Simulation summary

When TlNbI₄Br₂ in P1, #1 is calculated with r2SCAN+rVV10, the heat of formation is -0.70 eV per atom.
We ran DFT-r2SCAN on a neutral interstitial O atom (Oᵢ) in WSi₄C₅ in R3m, #160 (40-atom cell) and found that its electronic density of states near the Fermi level (within about 0.4 eV) is 0.137 states/eV per atom.
When Sr3CaS4 in Cmmm (at 600 K) is calculated with r2SCAN+rVV10, the lattice thermal conductivity is 4.2 W/mK, the lattice thermal conductivity without isotope scattering is 4.2 W/mK, the lattice thermal conductivity at a grain size of 100 nm is 2.7 W/mK, the phonon thermal diffusivity Dph is 2.7 mm²/s, the constant-volume volumetric heat capacity ρc_v is 1.56 MJ/(m³ K) and the heat-capacity-weighted relative anharmonic linewidth (% of phonon frequency) is 2.8.
When ScHf₃N₄(210) surface in Pm-3m, #221 (outermost layer Hf₂N₂, subsurface ScHfN₂) is calculated with DFT-r2SCAN, the workfunction is 2.54 eV.
When ZrTiFe₄ in F-43m, #216 is calculated with DFT-PBEsol (remark: doubtful), the magnetic moment is 0.92 μ_B/atom.
When RbAgPuCl₆ in P-31c, #163 is calculated with r2SCAN+rVV10, the spontaneous magnetization is 0.16 T.
We ran MACE-MPA-0 (machine-learned potential) on LiRuF6 in P312 and found that its cell volume per atom is 13.0 Å³ per atom.
We ran DFT-r2SCAN on Tm₈CAs₆ in Fm-3m, #225 (remark: 4f moments left out) and found that its maximum local magnetic moment is 0.02 Bohr magnetons and its absolute value of the spin polarization at EF is 8 %.
When CaPt₂AlSi in I-4m2, #119 is calculated with DFT-r2SCAN, the heat of formation is -1.02 eV per atom.
We ran DFT-HSE06 on Sr₃Fe₂OsO₉ in P-3m1, #164 and found that its calculated direct gap Eg^dir is 1.07 eV.
When Sn on Sb's site in Cs3Al2Sb3 in P21/m (site 2e at 0.32 0.25 0.46, in the growth that favours it most) is calculated with r2SCAN+rVV10 with HSE06 band edges, the energy of defect formation with the Fermi level at the gap centre is 0.57 eV.
We ran DFT-r2SCAN on BiCm₃O₇ in Cmcm, #63 and found that its Cm 5f electron count per atom (filled states) is 7.1, its centroid of the occupied Cm 5f PDOS (VBM set to zero) is -1.24 eV, its electron occupation of the 2p subshell per oxygen atom is 4.9 and its O 2p-band center vs. VBM (occupied states) is -3.07 eV.
When conduction-band electrons in Sr₄HfO₆ in R-3c, #167 is calculated with r2SCAN + SOC, the Seebeck coefficient at 600 K and a carrier concentration of 1e+18 cm⁻³ is -752 μV K⁻¹, the Seebeck coefficient at 600 K and a carrier concentration of 1e+19 cm⁻³ is -554 μV K⁻¹, the Seebeck coefficient at 600 K and a carrier concentration of 1e+20 cm⁻³ is -355 μV K⁻¹ and the Seebeck coefficient at 600 K and a carrier concentration of 1e+21 cm⁻³ is -154 μV K⁻¹.
We ran DFT-r2SCAN on ZrMnP in Pnma, #62 and found that its bulk modulus B is 159 GPa.
We ran r2SCAN+rVV10 on the Mössbauer signal from 189Os nuclei in Y₁₀Os₂Br₁₅ in P-1, #2 and found that its Os IS (vs. 189Ir source) is -2.77 mm/s.
We ran DFT-r2SCAN on MnNi2Rh5 in I4/mmm and found that its bulk modulus B is 224 GPa.